First-principles data

Compound  Space group  System  Theory  Result
Au4Br3FSe4  P1  -  DFT (PBEsol)  cell volume per atom 27 Å3/atom
F2Hg2O2Se  P2/c  -  r²SCAN+rVV10  formation energy -1.1 eV/atom
As2IrSi3  P1  -  DFT (r2SCAN)  square root of the per-axis mean-square displacement (MSD) of Ir at 0 K 0.027 Å; square root of the per-axis mean-square displacement (MSD) of Si at 0 K 0.046 Å; square root of the per-axis mean-square displacement (MSD) of As at 0 K 0.037 Å
BaSrGe  Pnma  -  DFT (r2SCAN)  electron density-of-states effective mass 0.23 mₑ; effective DOS Nc (T = 300 K) 2.7e+18 cm^-3; E_CB2 − E_CB1 0.57 eV; hole effective mass 0.26 mₑ; density-of-states mass md* for holes 0.47 mₑ; 300 K effective density of valence-band states NV 8.1e+18 cm^-3
Ag2MnPuO6  R-3  -  DFT (r2SCAN)  me* 2.20 mₑ
AuBi2Sb2  C2/m  -  r²SCAN+rVV10  bismuth electric field gradient (Vzz) 3.98 ×10²¹ V/m²; absolute value of the nuclear quadrupole coupling constant of bismuth 40.6 MHz; highest Bi NQR frequency 6.76 MHz; antimony electric field gradient (Vzz) -6.89 ×10²¹ V/m²; antimony electric field gradient (EFG) asymmetry parameter 0.18
Mg2Zn3  Cmce  -  DFT (r2SCAN)  G-modulus 39.0 GPa; Young's modulus of elasticity 97.1 GPa; Poisson ratio 0.25; mass density 4.64 g/cm³; B 63.4 GPa; elastic anisotropy index Aᵁ 0.49
CoPd3Si4  Pm  Al substituting for Co, 1 in 4  DFT (PBEsol)  density of electronic states g(E) within roughly 0.4 eV on either side of the Fermi level 0.297 states/eV per atom
BaNiF6  R-3m  (11-20) surface, ending in 2 F over BaNiF2  r²SCAN+U  surface energy per unit area 0.3 J/m2
As2LaO8Sr  I-4  -  DFT (r2SCAN)  cell volume per atom 14 Å3/atom
NbO4Ru  Cmmm  on the lattice of NbGeO4  PBEsol+DMFT  maximum long-time d-shell magnetic moment in the paramagnetic phase 0.674 Bohr magnetons; largest instantaneous d-shell magnetic moment 1.406 Bohr magnetons; mass enhancement factor 2.126
hcp Kr  P63/mmc  -  r²SCAN+rVV10  formation energy -0.1 eV/atom
K2PdTeSe  Imm2  -  r²SCAN+rVV10  average atomic basin volume of potassium from Bader analysis 22.0 Å^3; average atomic basin volume of palladium from Bader analysis 24.5 Å^3; average atomic basin volume of tellurium from Bader analysis 41.8 Å^3; average atomic basin volume of selenium from Bader analysis 35.8 Å^3
Ba3O9Sc4  R-3m  nitrogen dopant on an oxygen site (NO), site 18h at 0.16 0.84 0.78  r²SCAN with HSE06 band edges  no. of unpaired electrons for defect charge +2 1; no. of unpaired electrons for defect charge +1 0.00; no. of unpaired electrons for defect charge -1 0.00
Ba3CdSb4Zn  Cm  -  DFT (PBEsol)  bulk modulus 36 GPa
GaNi2O6Sb  R3  -  DFT (r2SCAN)  θD from elastic constants 578.5 K
4H-ZnS  P63mc  S on Zn's site, site 2b at 1/3 2/3 0.25  hybrid DFT (HSE06)  free-to-bound emission linewidth at 300 K (hole capture in charge state -1) 0.56 eV
Mg16S7Se8Te  I-42m  -  r²SCANh  calculated band gap including spin-orbit coupling 3.58 eV; mass density 2.85 g/cm³; energy above the lowest-energy combination of other phases 29 meV/atom
BBe2F2O3Rb  R-3c  neutral missing fluorine atom (VF), F-rich  DFT (r2SCAN)  energy of formation 7.0 eV
Ba2GaO5Sc  Imma  -  r²SCAN shifted to the HSE06 gap  n∞ 1.93; high-frequency dielectric constant ε∞ 3.72; index of refraction n for 589 nm light 1.97; double refraction at long wavelengths 0.019; birefringence at 589 nm 0.020; νd 37
GeMg3S4  Cmmm  (201) slab  r²SCAN+rVV10  surface energy per unit area 0.5 J/m2
Pd2Se3  C2/m  -  DFT (r2SCAN)  formation energy -0.2 eV/atom
Fe4HfMn  F-43m  -  DFT (r2SCAN)  bare conduction-electron plasma energy Ep 3.39 eV; lowest-energy plasmon 9.51 eV; plasmonic quality factor −ε1/ε2 at 633 nm 0.08; solar energy absorption of an opaque layer 39 %; daylight transmission at 10 nm thickness 18 %; average interband ε₂ between 800 and 2500 nm 49
alpha-AgAlO2  -  -0.75% uniaxial strain along [11-20]  HSE06+BSE  Eb (lowest direct exciton) 0.382 eV; energy of the lowest optically active exciton 3.923 eV; strong-absorption onset (α = 10 μm⁻¹) 3.701 eV; reflectivity R(λ = 589 nm) 17.93 %; index of refraction n for 589 nm light 2.469